Calculated properties

- Y<sub>3</sub>CuO (yttrium copper oxide) (Cmcm): r²SCAN magnitude of the O quadrupole coupling constant 0.368 MHz, frequency of the uppermost O NQR line 0.102 MHz
- C10H24AlNO (P-1): r²SCAN+rVV10 closest H–C contact distance 1.09 Å, closest N–C contact distance 1.45 Å, closest N–O contact distance 1.45 Å, d<sub>NN</sub>(C–C) 1.53 Å, closest Al–O contact distance 1.86 Å
- intermetallic Sc<sub>4</sub>Ir<sub>2</sub>In<sub>5</sub> (P2/m): r²SCAN shear modulus of elasticity 40.9 GPa, Young's modulus (Y) 105 GPa, Poisson ratio (ν) 0.28, ρ 8.12 g/cc, bulk modulus B 80.0 GPa, elastic anisotropy (universal index) 0.41
- UIrGe (uranium iridium germanide) (Pnma): r²SCAN ΔE<sub>f</sub> -0.76 eV/atom
- Bi<sub>2</sub>O<sub>2</sub>Se (C2/c), oxygen interstitial (O<sub>i</sub>): r²SCAN+rVV10 with HSE06 band edges E(+2/0) - E<sub>VBM</sub> 0.62 eV, E<sub>CBM</sub> - E(+2/0) 0.99 eV, E(0/-2) - E<sub>VBM</sub> 1.14 eV, E<sub>CBM</sub> - E(0/-2) 0.47 eV
- CoLaSiP (P4/nmm): PBEsol+DMFT calculated E<sub>g</sub> 0.00 eV
- C<sub>14</sub>H<sub>16</sub>Cu<sub>2</sub>I<sub>2</sub>N<sub>2</sub>S (P-1): r²SCAN+rVV10 formation energy relative to the convex hull 172 meV/atom, cohesive energy E<sub>c</sub> 4.65 eV/atom, ρ 2.38 g/cc, ΔH<sub>f</sub> (incl. SOC) -0.077 eV/atom
- C13H14F3NO3 (P21): r²SCAN+rVV10 CBM effective mass 16.00 m_e